Computed values

crystal  symmetry  functional  unit cell volume [Å³]  number of formula units Z
Cl15 Li31 Mn1 O8 S1  Cm  DFT (r2SCAN)  1497  2